According to r2SCAN+rVV10 shifted to the HSE06 gap, Cs2BaCu2Cl6 (space group C2/m) has a threshold energy for direct absorption of 1 per micrometer of 4.43 eV, a calculated E_onset − E_g of 0.26 eV, a threshold energy for direct absorption of 10 per micrometer of 4.87 eV, an absorption coefficient at 589 nm from direct transitions of 0.00 per μm and a theoretical maximum power conversion efficiency of a 0.5 μm thick solar cell from direct absorption of 0.0 %.

According to r2SCAN shifted to the HSE06 gap, Rb3PtH5 (space group P4/mbm) has a threshold energy for direct absorption of 1 per micrometer of 4.27 eV, a calculated E_onset − E_g of 0.59 eV, a threshold energy for direct absorption of 10 per micrometer of 4.46 eV, an absorption coefficient at 589 nm from direct transitions of 0.00 per μm and a theoretical maximum power conversion efficiency of a 0.5 μm thick solar cell from direct absorption of 0.0 %.